DFT results

r²SCAN+U predicts that Fe2WO6 (Cc, No. 9) has a formation energy of -1.87 eV/atom.